First-principles data

Compound	Space group	Case	Functional	Frequency at 50% cumulative lattice thermal conductivity [cm⁻¹]	Frequency at 90% cumulative lattice thermal conductivity [cm⁻¹]
6H-cadmium iodide	P3m1	temp. 300 K	r²SCAN+rVV10	28	63
ceria (CeO2)	-	temp. 600 K	r2SCAN	135	346
Sr3Ca5Te8	R-3m	temp. 300 K	r²SCAN+rVV10	48	92
Zn2V3O8	P1	temp. 300 K	r²SCAN+U	54	114
NbRhSn half-Heusler	-	temp. 300 K	r2SCAN	72	166
manganese gallate (MnGa2O4)	I-4	temp. 600 K	r²SCAN+U	64	143
Na2Ni(SeO4)2·2H2O	P-1	at 300 K	r²SCAN+U	59	143
SmScO3	Pnma	at 300 K	r2SCAN	58	250
Ba2IrO4	I41/acd	temp. 300 K	r2SCAN	61	240
Sr2TeF2	I4/mmm	temp. 300 K	r2SCAN	61	167
Sr3MgPdO6	R-3c	temp. 600 K	r2SCAN	73	213
Ba4Nb2WO12	R3m	temp. 600 K	r2SCAN	54	310
Gd3(BO3)2F3	C2/c	temp. 600 K	r2SCAN	52	356
MgAs2O4	P42/mbc	temp. 600 K	r2SCAN	53	362
InB5O8(OH)2	C2	temp. 600 K	r2SCAN	99	359
CaLa2TiO6	P21/c	temp. 300 K	r2SCAN	51	202
TmAgTe2	P-421m	temp. 300 K	r²SCAN+rVV10	23	70
Ba2NdSbO6	R-3	temp. 300 K	r2SCAN	129	399
Sr6UO8	Fm-3m	temp. 300 K	r²SCAN+U	46	129
Li2AgSbS4	I-4	at 300 K	r2SCAN	22	73
Na2Ca3Si3O10	C2/c	temp. 300 K	r2SCAN	67	178
YIn3Se4	R-3m	temp. 300 K	r²SCAN+rVV10	48	159
AgZn2BO4	I-42m	temp. 600 K	r2SCAN	57	186
SrMgSe2	R-3m	temp. 300 K	r²SCAN+rVV10	77	141
CdI2-type magnesium iodide	P-3m1	temp. 300 K	r²SCAN+rVV10	46	85
calcium cyanamide (CaCN2)	R-3m	temp. 600 K	r2SCAN	120	221
CdZn3O4	P3m1	at 300 K	r2SCAN	76	166
La4Cu6MnS10	P-1	at 300 K	r2SCAN	34	101
Sb2Si3O9	P63/m	temp. 300 K	r²SCAN+rVV10	47	183
MnInGaO4	Imma	at 300 K	r²SCAN+U	62	145
BaY2NiO5	Immm	temp. 300 K	r²SCAN+U	73	284
Cu3TaTeSe2S	Cm	temp. 300 K	r2SCAN	32	61